Simulation summary

[r²SCAN] Ti₃PdC (#74): bare Drude plasma energy = 2.72 eV, minimum unscreened ħω_p over polarizations = 2.48 eV, lowest plasmon energy ħω_pl = 13.44 eV, solar absorptivity of the opaque material = 48 %, visible light transmission (VLT) through a 10 nm film = 27 %, spectral width of the hyperbolic regime = 0.00 eV